Sn4Ni2Y3 (C2/m, monoclinic) by r2SCAN => resistivity times mean free path along worst axis 41.4 ×10⁻¹⁶ Ω m²
KCe3S6 (P21/m) by HSE06 => calculated band gap 0.64 eV
Ni3Mo2O11Se (P-1, triclinic), (010) facet, terminated by Ni3O8 over 2 Mo by r²SCAN+U => calculated gap at face 2.65 eV
Tl2Ni2PtIrTi2 (P-4m2, tetragonal) by PBEsol+DMFT => largest lasting moment of a d shell in the paramagnet 0.193 μB, largest instantaneous moment of a d shell 1.576 μB, mass enhancement of the quasiparticles 1.333
TiRbBr5 (Imm2, orthorhombic) by r²SCAN+rVV10 => energy above hull 120 meV/atom, cohesive energy 3.34 eV/atom, density 3.10 g/cm³
TcRb3O4 (I-42m, tetragonal), under uniaxial strain of +2% in the [100] direction, other dimensions fixed by PBEsol => energy relative to the unstrained cell 1.446 meV/atom, uniaxial stress, positive in tension 1.310 GPa
GaCo3Sc2 (R-3m, rhombohedral), at 10 gigapascals by HSE06 => lowest optical phonon at the zone centre (negative if imaginary) 113.2 cm⁻¹
Ca2GeB2O7 (P-421m, tetragonal), (100) facet, terminated by O over Ca by r2SCAN => outer atoms move out from slab middle (O) 0.03 Å
Cd3BeTe4 (I-42m), (102) surface by r²SCAN+rVV10 => surface ionization energy 5.54 eV
PtNiCoV (Pmmm, orthorhombic) by r2SCAN => absorption of a small sphere in water (400 to 700 nm) 7.9 μm²/μm³, absorption of a small sphere in water (700 to 1350 nm) 2.5 μm²/μm³
CuMgAs (P4/nmm, tetragonal), (100) facet, terminated by a half-occupied layer of CuMgAs over CuMgAs by r2SCAN => surface energy 1.02 J/m2
Ti3Mg2O8 (C2/m, monoclinic) by r2SCAN => electron Frohlich coupling 3.44, electron polaron binding 291 meV, electron polaron mass 4.0 m_e, mean longitudinal polar phonon 82 meV